Calculated properties

Formula & Symmetry & Functional & Result \\
\hline
Al5P2As3 & Imm2 & MACE-MPA-0 (machine-learned potential) & unit cell volume 444.6 Å³; number of formula units Z 2; volume per atom 22.23 Å³ \\
Co7Ag & Fm-3m & MACE-MPA-0 (machine-learned potential) & cell volume V 379.0 Å³; number of formula units Z 4 \\
Sn (tin) & Fmmm & DFT-r2SCAN & conventional cell volume 109.1 Å³; number of atoms in the cell 4 \\
Mg3CrN4 & C2/m & PET-OMat-S+D3(BJ) (machine-learned potential) & cell volume V 368.6 Å³; number of atoms in the cell 32 \\